[HSE] ZnSi₀.₇₅Sn₀.₂₅As₂ (I-42d), random substitutional alloy: calculated SOC-corrected band gap = 1.65 eV
[r²SCAN] Au₂Ag (Immm): calculated SOC-corrected band gap = 0.00 eV
[HSE] NbTe₄ (P4/mcc): calculated SOC-corrected band gap = 0.00 eV [experiment: band gap = 0 eV (metallic, no gap)]
[HSE] Sr6Sn2Ge (P-62m): calculated SOC-corrected band gap = 0.00 eV
[r²SCAN] Ga₄InAu₃La₂ (P-4m2): calculated SOC-corrected band gap = 0.00 eV
[r²SCAN] Au₅Pd₅Ba₂ (Pmmm): calculated SOC-corrected band gap = 0.00 eV
[r²SCAN] Nb3W13 (Amm2): calculated SOC-corrected band gap = 0.00 eV
[r2SCAN+U+rVV10] Mn₂TlK₃Cl₉ (P-3m1): calculated SOC-corrected band gap = 0.00 eV
[r²SCAN] Ir₄TaCa₂Si₃ (P-4m2): calculated SOC-corrected band gap = 0.00 eV
[r²SCAN] Au₂Pd₅Ni₂ (P-1): calculated SOC-corrected band gap = 0.00 eV
[r²SCAN] Zn₅IrY₆ (Cmmm): calculated SOC-corrected band gap = 0.00 eV
[r²SCAN] Sn₄In₂NiY₂ (Cmmm): calculated SOC-corrected band gap = 0.00 eV
[r²SCAN] Al₄Ir₂RhLa (R-3m): calculated SOC-corrected band gap = 0.00 eV
[r²SCAN] AuMoTi₃ (Cmcm): calculated SOC-corrected band gap = 0.00 eV
[r²SCAN] Pt₂CoZr₅ (Pbam): calculated SOC-corrected band gap = 0.00 eV
[r²SCAN] B2 AuMg (Pm-3m): calculated SOC-corrected band gap = 0.00 eV